Simulation summary

Hf2CoIn in P4/mmm (spins alternating (100) planes) was studied in HISS (remark: doubtful: it includes the strain energy of another functional's geometry), where its energy relative to the ferromagnetically initialized state equals 47.44 meV per Co atom.